First-principles data

crystal & symmetry & functional & calculated band gap [eV] \\
\hline
MgScSbO5 & P21/c & r2SCAN+rVV10 & 3.92 \\